First-principles data

compound & space group & functional & result \\
\hline
tetragonal CaAc2TlN & No. 123 & r2SCAN+rVV10 & average QTAIM atomic volume of Ca 15.6 Å^3; average QTAIM atomic volume of Ac 28.7 Å^3; average QTAIM atomic volume of Tl 50.1 Å^3; average QTAIM atomic volume of N 17.9 Å^3 \\
NaLaRu$_2$O$_8$ & P1, no. 1 & r²SCAN & average QTAIM atomic volume of Na 8.5 Å^3; average QTAIM atomic volume of La 17.9 Å^3; average QTAIM atomic volume of Ru 10.7 Å^3; average QTAIM atomic volume of O 14.0 Å^3 \\
Li$_4$BiSc$_3$S$_8$ & R$\bar{3}$m, no. 166 & r²SCAN & average QTAIM atomic volume of Li 3.8 Å^3; average QTAIM atomic volume of Bi 19.6 Å^3; average QTAIM atomic volume of Sc 10.2 Å^3; average QTAIM atomic volume of S 29.6 Å^3 \\
CdRh2S4 & Fd-3m & r²SCAN & average QTAIM atomic volume of Cd 20.7 Å^3; average QTAIM atomic volume of Rh 14.3 Å^3; average QTAIM atomic volume of S 20.8 Å^3 \\
Y$_9$Mg$_3$C$_2$ & P$\bar{3}$m1, no. 164 & r²SCAN & average QTAIM atomic volume of Y 22.8 Å^3; average QTAIM atomic volume of Mg 40.8 Å^3; average QTAIM atomic volume of C 21.2 Å^3 \\
NiHCl4 & P-1 & r2SCAN+U+rVV10 & average QTAIM atomic volume of Ni 10.3 Å^3; average QTAIM atomic volume of H 3.9 Å^3; average QTAIM atomic volume of Cl 28.2 Å^3 \\
Zr2GaGe3 & Amm2 & r²SCAN & average QTAIM atomic volume of Zr 14.6 Å^3; average QTAIM atomic volume of Ga 17.6 Å^3; average QTAIM atomic volume of Ge 20.6 Å^3 \\
Sc$_2$GaSn & P2$_1$/m, no. 11 & r²SCAN & average QTAIM atomic volume of Sc 13.0 Å^3; average QTAIM atomic volume of Ga 27.6 Å^3; average QTAIM atomic volume of Sn 33.6 Å^3 \\
KY(CN$_2$)$_2$ & Pbcn, no. 60 & r²SCAN & average QTAIM atomic volume of K 20.7 Å^3; average QTAIM atomic volume of Y 13.3 Å^3; average QTAIM atomic volume of C 7.8 Å^3; average QTAIM atomic volume of N 19.9 Å^3 \\
Ra2CaNpO6 & C2/m & r2SCAN+U & average QTAIM atomic volume of Ra 26.9 Å^3; average QTAIM atomic volume of Ca 11.3 Å^3; average QTAIM atomic volume of Np 13.5 Å^3; average QTAIM atomic volume of O 14.8 Å^3 \\
MgZr4Zn3 & P4/mmm & r²SCAN & average QTAIM atomic volume of Mg 6.7 Å^3; average QTAIM atomic volume of Zr 19.6 Å^3; average QTAIM atomic volume of Zn 22.6 Å^3 \\
La$_4$Sn$_2$Sb & I$\bar{4}$2d, no. 122 & r²SCAN & average QTAIM atomic volume of La 26.3 Å^3; average QTAIM atomic volume of Sn 43.7 Å^3; average QTAIM atomic volume of Sb 43.2 Å^3 \\
BaMgPdAl & R3m, no. 160 & r²SCAN & average QTAIM atomic volume of Ba 33.8 Å^3; average QTAIM atomic volume of Mg 12.8 Å^3; average QTAIM atomic volume of Pd 41.8 Å^3; average QTAIM atomic volume of Al 20.9 Å^3 \\
Na9GdGe4S12 & C2 & r²SCAN & average QTAIM atomic volume of Na 9.7 Å^3; average QTAIM atomic volume of Gd 17.0 Å^3; average QTAIM atomic volume of Ge 14.5 Å^3; average QTAIM atomic volume of S 35.0 Å^3 \\
Mg$_6$RhCu$_5$ & Cmmm, no. 65 & r²SCAN & average QTAIM atomic volume of Mg 5.7 Å^3; average QTAIM atomic volume of Rh 29.2 Å^3; average QTAIM atomic volume of Cu 23.5 Å^3 \\
V$_5$As$_4$ & I4/m, no. 87 & r²SCAN & average QTAIM atomic volume of V 10.8 Å^3; average QTAIM atomic volume of As 21.4 Å^3 \\
NaLiSnSe$_2$ & C2/m, no. 12 & r2SCAN+rVV10 & average QTAIM atomic volume of Na 10.7 Å^3; average QTAIM atomic volume of Li 3.4 Å^3; average QTAIM atomic volume of Sn 31.6 Å^3; average QTAIM atomic volume of Se 40.9 Å^3 \\
ordered Zr$_{0.5}$Ti$_{0.5}$Pt$_3$ & P6$_3$/mmc, no. 194 & r²SCAN & average QTAIM atomic volume of Zr 11.2 Å^3; average QTAIM atomic volume of Ti 9.2 Å^3; average QTAIM atomic volume of Pt 17.5 Å^3 \\
LaCo$_2$Sn$_2$ & P4/nmm, no. 129 & r²SCAN & average QTAIM atomic volume of La 23.0 Å^3; average QTAIM atomic volume of Co 16.9 Å^3; average QTAIM atomic volume of Sn 24.7 Å^3 \\
Fr$_2$SnPo$_3$ & C2/m, no. 12 & r2SCAN+rVV10 & average QTAIM atomic volume of Fr 47.2 Å^3; average QTAIM atomic volume of Sn 29.0 Å^3; average QTAIM atomic volume of Po 57.4 Å^3 \\
Cs$_2$KInAs$_2$ & Ibam, no. 72 & r2SCAN+rVV10 & average QTAIM atomic volume of Cs 42.1 Å^3; average QTAIM atomic volume of K 21.4 Å^3; average QTAIM atomic volume of In 22.4 Å^3; average QTAIM atomic volume of As 43.2 Å^3 \\
NaLi$_2$Bi & Fm$\bar{3}$m, no. 225 & r²SCAN & average QTAIM atomic volume of Na 10.2 Å^3; average QTAIM atomic volume of Li 4.2 Å^3; average QTAIM atomic volume of Bi 65.5 Å^3 \\
C$_9$H$_7$NaO$_7$ & P$\bar{1}$, no. 2 & r2SCAN+rVV10 & average QTAIM atomic volume of Na 8.4 Å^3; average QTAIM atomic volume of H 3.4 Å^3; average QTAIM atomic volume of C 8.3 Å^3; average QTAIM atomic volume of O 17.1 Å^3 \\
Mg$_2$IrGa$_6$ & P$\bar{3}$m1, no. 164 & r²SCAN & average QTAIM atomic volume of Mg 6.7 Å^3; average QTAIM atomic volume of Ir 29.6 Å^3; average QTAIM atomic volume of Ga 18.5 Å^3 \\
Fe$_2$Pt$_8$Ag & C2/m, no. 12 & r²SCAN & average QTAIM atomic volume of Fe 9.5 Å^3; average QTAIM atomic volume of Pt 16.6 Å^3; average QTAIM atomic volume of Ag 13.9 Å^3 \\
NbRhP & P$\bar{6}$2m, no. 189 & r²SCAN & average QTAIM atomic volume of Nb 13.0 Å^3; average QTAIM atomic volume of Rh 15.3 Å^3; average QTAIM atomic volume of P 14.5 Å^3 \\
Ti5Ge2Si2 & Cmce & r²SCAN & average QTAIM atomic volume of Ti 10.9 Å^3; average QTAIM atomic volume of Ge 23.7 Å^3; average QTAIM atomic volume of Si 20.4 Å^3 \\
KCrSe$_2$ & R$\bar{3}$m, no. 166 & r²SCAN & average QTAIM atomic volume of K 20.8 Å^3; average QTAIM atomic volume of Cr 11.2 Å^3; average QTAIM atomic volume of Se 31.1 Å^3 \\
Na5TlO4 & Pbca & r²SCAN & average QTAIM atomic volume of Na 9.3 Å^3; average QTAIM atomic volume of Tl 23.1 Å^3; average QTAIM atomic volume of O 21.2 Å^3 \\
Mg6NiCu5 & Immm & r²SCAN & average QTAIM atomic volume of Mg 5.7 Å^3; average QTAIM atomic volume of Ni 24.8 Å^3; average QTAIM atomic volume of Cu 24.0 Å^3 \\
LaZn$_7$Al$_5$ & Imm2, no. 44 & r²SCAN & average QTAIM atomic volume of La 22.1 Å^3; average QTAIM atomic volume of Zn 18.0 Å^3; average QTAIM atomic volume of Al 14.2 Å^3 \\
ordered Mg$_{0.5}$Zn$_{0.5}$Pd & P4/mmm, no. 123 & r²SCAN & average QTAIM atomic volume of Mg 5.5 Å^3; average QTAIM atomic volume of Pd 21.1 Å^3; average QTAIM atomic volume of Zn 11.3 Å^3 \\